DFT results

Formula & Space group & Functional & Result \\
\hline
Na3CoH6 & R-3 & r2SCAN & volume of the conventional unit cell (hexagonal axes) 292.5 Å³; number of atoms in the cell 30 \\
HfNiGe & P21/m & r2SCAN & conventional cell volume 270.9 Å³; number of atoms in the cell 18 \\